{"formula": "β-Mg2P2O7", "sg": "C2/m", "case": "(010)-oriented surface, Mg-terminated, with 2 O beneath", "xc": "DFT (r2SCAN)", "surface energy γ [J m-2]": 1.03}